Computed values

When orthorhombic Ag<sub>2</sub>TiSnO<sub>6</sub> in Pmmn is calculated with r²SCAN+rVV10, the total magnetic moment per atom is 0.00 μB per atom.
When the monoclinic Mg<sub>4</sub>ZnO<sub>5</sub>(31-2) surface in C2/m is calculated with r²SCAN+rVV10, the semilocal electron affinity χ = E<sub>vac</sub> − E<sub>C</sub> is 0.57 eV and the surface ionization potential (semilocal DFT) is 5.16 eV.
We ran r2SCAN on orthorhombic Sc<sub>11</sub>Cu<sub>4</sub>Al<sub>9</sub> in Cmmm and found that its shear modulus μ is 52 GPa and its E is 131 GPa.
When a perovskite CaSnO<sub>3</sub>(001)/C-type Pr<sub>2</sub>O<sub>3</sub>(110) stack is calculated with r²SCAN+rVV10 with HSE06 band edges (remark: 4f levels left out), the band offset VBM(film) − VBM(substrate) is -0.44 eV and the band offset CBM(film) − CBM(substrate) is -1.28 eV.